Formula & Space group & Method & Result \\
\hline
Be4IrIn & F-43m & LDA & unit cell volume (24 atoms) 246.8 Å³ \\
VTiO4 & Cmmm & PBE & unit cell volume (12 atoms) 124.6 Å³ \\
Co3Pt2Cu3Al8 & Pmm2 & MACE-MPA-0 (machine-learned potential) & unit-cell volume 205.3 Å³; number of atoms in the cell 16 \\
BaCu8Mg2V6O26 & Pm & r²SCAN+U & unit-cell volume (43 atoms) 529.8 Å³ \\
PtNi3Cu2Al4 & P3m1 & EAM (force field) & volume of the conventional unit cell (Z = 1) 148.2 Å³; volume per atom 14.82 Å³ \\
Li2CaP2 & I4/mmm & LAK & volume of the unit cell (10 atoms) 172.7 Å³; volume per atom 17.27 Å³ \\
Cs6K2Au5Br3 & P4/mmm & r²SCAN+rVV10 & cell volume (16 atoms) 567.4 Å³ \\
CsSc6Se8 & P2/m & r2SCAN & unit cell volume 391.1 Å³; number of formula units Z 1 \\
FeCo3Pt2Ni6 & Immm & PBEsol & unit cell volume 272.5 Å³; number of atoms in the cell 24; volume per atom 11.36 Å³ \\
CdMg2Bi2 & P-3m1 & LDA & unit cell volume (5 atoms) 138.2 Å³; volume per atom 27.65 Å³ \\
HgMgSeTe & R3m & PBE & unit-cell volume (hexagonal axes) 390.3 Å³; number of atoms in the cell 12; volume per atom 32.53 Å³ \\
In3Se2S & P3m1 & HSE06+D3(BJ) & unit cell volume (12 atoms) 325.5 Å³ \\
Sn2Cd3Se4Te & I4mm & PET-MAD-S 1.6 (machine-learned potential) & unit cell volume 516.2 Å³; number of atoms in the cell 20; volume per atom 25.81 Å³ \\
BaSrMg4Mn2Rh3Pd4 & Cm & r²SCAN+rVV10 & unit cell volume (Z = 2) 600.3 Å³; volume per atom 20.01 Å³ \\
SrTaCu2As3 & P222_1 & r²SCAN+rVV10 & unit cell volume (14 atoms) 293.6 Å³ \\
PbCu2TeS2 & Cmc2_1 & PBEsol & volume of the conventional unit cell (24 atoms) 549.8 Å³; volume per atom 22.91 Å³ \\
cubic copper chromite & - & PBE & conventional cell volume 584.6 Å³; number of formula units Z 8; volume per atom 10.44 Å³ \\
Zr4N3Cl2 & P-3m1 & LDA & unit cell volume 129.7 Å³; number of formula units Z 1 \\
iridium oxide & P4_2/mnm & PBEsol & unit cell volume (Z = 2) 62.87 Å³ \\
SrCaNi4Si2 & P-6m2 & r2SCAN & conventional cell volume (8 atoms) 140.0 Å³ \\
C4H6CuN8 & P2_1/c & r²SCAN+rVV10 & unit cell volume 409.6 Å³; number of formula units Z 2; volume per atom 10.78 Å³ \\
Zr6GeBi2 & P-62c & r2SCAN & cell volume V 410.9 Å³; number of atoms in the cell 18 \\
Ag2Cr2PS6 & C2/m & r2SCAN & unit cell volume (22 atoms) 428.6 Å³ \\
NaSr3SbO6 & R-3c & r2SCAN & unit cell volume (hexagonal axes, 66 atoms) 959.0 Å³ \\
Au3Cu5Sb8 & P-3m1 & SevenNet-0 (machine-learned potential) & volume of the conventional unit cell 340.3 Å³; number of formula units Z 1 \\
Ba5Ru2O9I2 & P6_3/mmc & r2SCAN & cell volume V 808.6 Å³; number of formula units Z 2 \\
CsGaSe2 & C2/c & PBEsol & cell volume (Z = 4) 532.3 Å³ \\
CsLiS & P2_1/m & PET-MAD-S 1.6 (machine-learned potential) & cell volume V 210.1 Å³; number of formula units Z 2 \\
scheelite-type NaO4Re & - & PET-OMAD-S (machine-learned potential) & unit cell volume 335.5 Å³; number of atoms in the cell 24; volume per atom 13.98 Å³ \\
iridium monoboride & P4/nmm & MACE-MPA-0 (machine-learned potential) & conventional cell volume (Z = 2) 44.09 Å³ \\
TaPt6Sn & P4/mmm & r2SCAN & cell volume V 128.2 Å³; number of atoms in the cell 8 \\
MgCd2Ir9 & Imm2 & r2SCAN & unit cell volume 357.7 Å³; number of formula units Z 2 \\